At the r²SCAN+rVV10 level, Cu1 Ga1 I4 (P-42c, tetragonal) shows a net moment of 0.00 μB per atom. According to HISS, a (001) thin film of Al3 Fe4 (approximately 10 Å thick, {100} in cubic notation, with gallium replacing the outermost aluminum) has a net moment of 1.50 μB per atom. According to r²SCAN+U, rubidium ferrate (Pnma, orthorhombic) has a net moment of 0.00 μB per atom. According to r2SCAN meta-GGA, NiAs-type titanium monoantimonide (remark: the magnetic order is undecided) has a net moment of 0.00 μB per atom. According to r2SCAN meta-GGA, Y6GaSi2 (P-62m) has a net moment of 0.56 μB per atom. According to SOGGA, a two-dimensional crystal of Mn2 S1 Se2 (double layer, interlayer rotation 180°, Se at the S top site) has a net moment of 1.56 μB per atom. According to r2SCAN meta-GGA, Ge3 La2 Ni4 Zn1 (P4mm, tetragonal) (remark: the magnetic order is undecided) has a net moment of 0.09 μB per atom. According to r2SCAN meta-GGA, Cu1 F6 Rb2 Sr1 (I4/mmm, tetragonal) has a net moment of 0.00 μB per atom. According to PBEsol+SOC, Co2Pt7 (P-31m) has a net moment of 0.65 μB per atom. According to r²SCAN+rVV10, 6R-tantalum diselenide has a net moment of 0.12 μB per atom. At the r²SCAN+U+rVV10 level, Bi1 Cu1 F6 (C2/m, monoclinic) shows a net moment of 0.00 μB per atom. At the r²SCAN+rVV10 level, Mo1 O5 Sn1 (I-4m2, tetragonal) shows a net moment of 0.00 μB per atom. According to DFT-LDA, PuAu5 (P6/mmm) has a net moment of 0.95 μB per atom. According to SOGGA, Fe8 Pt1 (I4/mmm, tetragonal) (ferromagnetic) has a net moment of 2.36 μB per atom. According to r2SCAN meta-GGA, Sc3SbTe2 (C2/c) has a net moment of 0.00 μB per atom. According to r2SCAN meta-GGA, Al1 Mn1 V6 (Amm2, orthorhombic) has a net moment of 0.03 μB per atom.